DFT results

Within r2SCAN+rVV10, rhombohedral K3Sc3PaS8 (space group R-3m, no. 166) is found to have a mean electron effective mass of 0.99 electron masses.